Computed values

When ZrPd4In3 (P4/mmm) is calculated with r²SCAN, the dip position in the reflection spectrum is 670 nm and the reflectance at the dip is 39 %.
We ran r2SCAN+rVV10 on Ba6Te5Se (C2/m) and found that its root-mean-square displacement of barium atoms along a at 298 K is 0.114 angstrom, its Ba rms displacement from equilibrium along b, ⟨u_b²⟩^(1/2), at 298 K is 0.114 angstrom, its rms vibrational amplitude of barium in the c direction at 298 K is 0.114 angstrom, its root-mean-square displacement of tellurium atoms along a at 298 K is 0.115 angstrom, its Te rms displacement from equilibrium along b, ⟨u_b²⟩^(1/2), at 298 K is 0.115 angstrom and its rms vibrational amplitude of tellurium in the c direction at 298 K is 0.115 angstrom.
We ran r2SCANh on Li3Ba2TaN4 (C2/c) and found that its calculated electronic band gap is 3.44 eV.
When a cobalt atom occupying a tin lattice site (Co_Sn) in MgCdSn2As4 (I-4) (site 2d at 0 0.5 0.75) is calculated with r2SCAN+rVV10 with HSE06 band edges, the ZPL of the conduction-band-to-defect transition (initial charge state 0) is 0.43 eV, the relaxation energy E_rel (electron capture, initial charge 0) is 0.13 eV, the mean phonon energy ħω for electron capture at q = 0 is 20 meV, the HR factor S, lower limit (e⁻ capture, charge state 0) is 6.3, the classical barrier for nonradiative electron capture in the 0 charge state is 0.18 eV and the PL band maximum ħω_max for radiative capture of a CBM electron in charge state 0 is 0.30 eV.
When Mg4Sb2O (I4/mmm) is calculated with r²SCAN, the total (electronic + ionic) dielectric constant is 25.8.
When GeVF5 (C2/c) is calculated with r2SCAN+U, the magnitude of the V quadrupole coupling constant is 8.46 MHz and the max. NQR freq. (V) is 1.65 MHz.
We ran r²SCAN on Ta4AlGe (P4/mcc) and found that its L* is 78, its color coordinate a* is -1, its CIELAB yellow-blue coordinate b* is 1 and its chroma C* is 2.
We ran r2SCAN+SOC on hole carriers in Cu2HgSnS4 (Pmn21) (remark: The undoped crystal's own electrons and holes change the coefficient by 10 μV/K or more up to 10¹⁹ per cm³ at 300 K, up to 10²⁰ at 600 K and up to 10²⁰ at 900 K, and the second set's often at heavier doping and lower temperature too. Those values, of which some even have their sign reversed, hang on the gap, and on giving electrons and holes the same relaxation time. r2SCAN usually makes a gap too narrow. HSE06 gives these bands a gap of 0.74 eV) and found that its largest ratio of power factor to scattering time at room temperature is 9.9 ×10¹⁰ W/(m K² s), its largest ratio of power factor to scattering time at 600 K is 27 ×10¹⁰ W/(m K² s) and its largest ratio of power factor to scattering time at 900 K is 39 ×10¹⁰ W/(m K² s).
We ran r2SCAN+rVV10 on V5Si3(110) on top of Mg3Sb2(0001) and found that its minimum atom–atom distance between film and substrate is 2.66 angstrom and its interfacial dipole is 0.49 eV.
When LaCu4Ga (F-43m) is calculated with r²SCAN, the lattice constant a is 7.233 angstrom.
When Zn3Hg5S8 (Pm) (on the lattice of Zn3Cd5S8) is calculated with r²SCAN, the me* is 0.09 m₀.
We ran r²SCAN on NaLi2TiF8 (P2/m) and found that its energy above the convex hull is 42 meV/atom, its cohesive energy is 4.44 eV atom⁻¹ and its ρ_calc is 2.82 g/cc.
We ran r2SCAN+rVV10 on C10H10N2O8S2Zn (P-1) and found that its mean atomic volume is 10.0 Å3/atom.
When the (10-11) face of Os (P63/mmc) is calculated with r²SCAN, the surface energy γ is 3.74 J/m².
We ran r²SCAN on Fe3CoRh12 (P4/mmm) and found that its shortest Co–Rh distance is 2.65 angstrom, its Rh–Rh nearest-neighbor distance is 2.65 angstrom and its shortest Fe–Rh distance is 2.67 angstrom.
When K2Sc2HfSe6 (C2/m) is calculated with r2SCAN+rVV10, the ΔEf is -1.81 eV atom⁻¹.
When Sm3Si6N11 (P4bm) is calculated with r²SCAN (remark: signs depend on the cell's orientation), the piezo coefficient d15 is -6.5 pC/N, the piezo coefficient d31 is -0.3 pC/N and the piezo coefficient d33 is -4.7 pC/N.
We ran HSE on a sulfur self-interstitial (S_i) in SnGeS3 (P21/c) and found that its (2+/0) transition level above the valence band is 0.32 eV, its (2+/0) transition level below the conduction band is 1.84 eV, its (0/2-) transition level above the valence band is 0.95 eV and its (0/2-) transition level below the conduction band is 1.21 eV.
When Y3Rh9Sn3Ge2 (P-62m) is calculated with r²SCAN, the magnitude of the Ge quadrupole coupling constant is 20.9 MHz and the max. NQR freq. (Ge) is 3.48 MHz.
We ran r²SCAN on LiPdGa2 (Fm-3m) and found that its ρ_calc is 7.37 g/cc, its energy relative to competing phases is 8 meV/atom, its cohesive energy is 3.36 eV atom⁻¹ and its total DOS at the Fermi energy is 0.20 per eV per atom.
We ran r²SCAN on Y3RuCu2 (P4/mmm) and found that its elastic stiffness constant C11 is 154 GPa, its elastic stiffness constant C12 is 54.7 GPa, its elastic stiffness constant C13 is 53.7 GPa, its elastic stiffness constant C33 is 139 GPa, its elastic stiffness constant C44 is 38.1 GPa and its elastic stiffness constant C66 is 35.2 GPa.
When LaAlTe2 (Pm) is calculated with HSE06+SOC, the intrinsic Seebeck coefficient along the direction of highest electrical conductivity at room temperature is 688 μV/K, the intrinsic Seebeck coefficient along the direction of highest electrical conductivity at 600 K is 387 μV/K, the intrinsic Seebeck coefficient along the direction of highest electrical conductivity at 900 K is 275 μV/K, the Seebeck coefficient α without doping (second most conductive axis, T = 300 K) is -134 μV/K, the Seebeck coefficient α without doping (second most conductive axis, T = 600 K) is -164 μV/K and the Seebeck coefficient α without doping (second most conductive axis, T = 900 K) is -164 μV/K.
We ran r²SCAN on LaAlO3 (I4/mcm) and found that its energy offset between the first and second valence bands is 0.01 eV.
When MgInS2 (Fd-3m) is calculated with r²SCAN, the magnetic moment is 0.00 μ_B/atom.
When SrMgPtGe2 (I-4m2) (+2.25% biaxial strain in the (001) plane) is calculated with WC, the electronic DOS in a window of about ±0.2 eV centered on the Fermi energy is 0.372 states/eV per atom.
We ran r2SCAN+rVV10 shifted to the HSE06 gap on RbAuP (Cmce) and found that its na(589 nm) is 3.41, its refractive index n along [010] at λ = 589 nm is 2.63 and its refractive index n in the crystallographic c direction at λ = 589 nm is 3.13.
When ZrCuGe2 (P4/nmm) is calculated with r²SCAN, the bare conduction-electron plasma energy Ep is 4.58 eV, the smallest eigenvalue of the unscreened plasma frequency tensor is 3.54 eV, the energy of the lowest plasmon mode is 17.78 eV, the absorptance averaged over the solar spectrum in the opaque limit is 43 %, the luminous transmittance of a 10 nm thick film is 20 % and the spectral width of the hyperbolic regime is 0.00 eV.
We ran r2SCAN+rVV10 on Rb3In2Sb2 (Immm) and found that its shear modulus is 10 GPa and its Young's modulus of elasticity is 25 GPa.
When LiBa3RuIrO9 (P63mc) is calculated with r²SCAN, the mh (∥ ab) is 7.8 m₀ and the hole effective mass along the c axis is 1.7 m₀.
When FeCoNi2 (P4/mmm) (-2% biaxial strain in the (001) plane) is calculated with HSE, the magnetic moment is 1.58 μ_B/atom.
When chalcopyrite ZnSiAs2 is calculated with a thermal average over PBEsol's bands (fitted to HSE06's, with spin-orbit coupling), the conduction-band conductivity mass m*σ based on HSE06 band energies is 0.351 m₀.
We ran r²SCAN on Ti4N (Cmce) and found that its ρ_calc is 4.66 g/cc, its cohesive energy is 5.56 eV atom⁻¹ and its total DOS at the Fermi energy is 0.517 per eV per atom.